Calculated properties

Formula & Space group & System & Functional & Result \\
\hline
NiPdPtSn & P4/nmm, tetragonal & - & r2SCAN & principal EFG component V$_{zz}$ at the Ni site 1.92 ×10²¹ V/m²; η$_{Q}$(Ni) 0.00; magnitude of C$_{Q}$(Ni) 7.53 MHz; highest Ni NQR frequency 3.76 MHz; principal EFG component V$_{zz}$ at the Pd site 4.69 ×10²¹ V/m²; η$_{Q}$(Pd) 0.00 \\
RbIrH$_{2}$Cl$_{8}$ & P$\bar{1}$, triclinic & - & r²SCAN+rVV10 & E above hull 19 meV per atom; atomisation energy per atom 2.88 eV/atom; ρ$_{calc}$ 3.44 g/cm3; SOC-corrected formation energy -0.929 eV/atom \\
MnTiF6 & Fm-3m & - & MACE-MPA-0 (machine-learned potential) & bulk modulus B$_{0}$ 89 GPa \\
SrZnS$_{2}$ & Pnma, orthorhombic & - & r2SCAN & B/G 1.85; longitudinal sound velocity v$_{L}$ 4.51 km/s; transverse speed of sound 2.53 km/s; average speed of sound 2.81 km/s; Debye temperature θ$_{D}$ 292 K; amorphous limit of the lattice thermal conductivity 0.64 W/mK \\
ScMgZn & P$\bar{6}$2m, hexagonal & - & r2SCAN & worst-axis resistivity scaling figure of merit ρ$_{0}$ × λ 32.4 ×10⁻¹⁶ Ω m² \\
CoPtF$_{6}$ & R$\bar{3}$, rhombohedral & - & r²SCAN+U & valence band effective density of states N$_{v}$ at 300 K 2.1e+21 per cm³; valence-band separation E$_{v1}$ − E$_{v2}$ within the VBM spin channel 0.00 eV; energy separation between the spin-up and spin-down valence-band maxima 0.22 eV \\
Hf$_{4}$Co$_{2}$IrCu & R$\bar{3}$m, rhombohedral & - & r2SCAN & worst-axis resistivity scaling figure of merit ρ$_{0}$ × λ 24.7 ×10⁻¹⁶ Ω m²; current spin polarization 67 % \\
BaS$_{3}$ & P$\bar{4}$2$_{1}$m, tetragonal & - & r²SCAN+rVV10 & shear modulus μ 26 GPa; tensile modulus 65 GPa \\
NaMnSe$_{2}$ & Fd$\bar{3}$m, cubic & - & r2SCAN & heat of formation -0.98 eV/atom \\
CaNiPt & Imma & (110) surface, ending in half a plane of NiPt over Ca & r2SCAN & average surface stress (f$_{xx}$ + f$_{yy}$)/2 (positive in tension) 1.9 N/m \\
(130) α-Zn$_{3}$V$_{2}$O$_{8}$ surface & - & terminated by O (out of ZnO$_{2}$) over O (out of VO), Zn, a half-occupied layer of O, V (out of VO), O, ZnO (out of ZnO$_{2}$) and O & r2SCAN & Δz of surface O (positive away from the slab center) -0.13 Å \\
Mg$_{2}$Rh$_{3}$In & Cmmm, orthorhombic & -2.25% axial strain in the [100] direction & r2SCAN & electronic DOS in a window of about ±0.2 eV centered on the Fermi energy 0.372 states/eV per atom; total energy per atom referenced to zero strain 4.820 meV per atom; uniaxial stress (tension positive) -4.483 GPa \\
(021) Zr$_{24}$W$_{7}$ReN$_{48}$ surface & Cm, monoclinic & - & r2SCAN & surface formation energy 0.98 J m⁻² \\
(10$\bar{1}$1) Cu$_{3}$VSeS$_{3}$ surface & R3m, rhombohedral & terminated by a half-occupied layer of Cu over 2 S and, on the other side, terminated by a half-occupied layer of Cu over Se & r2SCAN & averaged surface energy E$_{surf}$ 0.55 J m⁻²; unoccupied surface-state position below the conduction band edge 0.25 eV; half the trace of the mean surface stress tensor (tensile positive) 0.1 N/m \\
Mg$_{2}$GaSbN$_{4}$ & Pmn2$_{1}$, orthorhombic & - & r2SCAN & depth of the in-gap state of the self-trapped hole 0.53 eV; hole self-trapping energy 0.153 eV \\
Cs$_{2}$KFeF$_{6}$ & Fm$\bar{3}$m, cubic & - & r²SCAN+U and HSE06 & low-frequency dielectric constant 7.2 \\